DFT results

Within OFR2, rock-salt YbS in Fm-3m is found to have an effective isotropic shear modulus μ of 57.6 GPa, a tensile modulus (isotropic) of 136 GPa, an orientation-averaged Poisson's ratio of 0.185, a c11 of 193 GPa, a c12 of 11.9 GPa and a c13 of 11.9 GPa.
In the lab, V3Ge (Pm-3n) shows a C11 of 286.6 GPa (A15, single crystal, 77 K) and a C12 of 113.3 GPa (A15, single crystal, 77 K). Within AM05, A15-type V₃Ge is found to have an effective isotropic shear modulus μ of 50.2 GPa, a tensile modulus (isotropic) of 139 GPa, an orientation-averaged Poisson's ratio of 0.386, a c11 of 254 GPa, a c12 of 177 GPa and a c13 of 177 GPa.